Simulation summary

Calculations on cubic SiGe(110) covered by tetragonal AlInP<sub>2</sub>(100) [zincblende (110)] with r²SCAN+rVV10 yield a W<sub>sep</sub> of 2.56 J m-2, a minimum film–substrate interatomic distance of 2.28 Å and an interface dipole energy of -0.32 eV.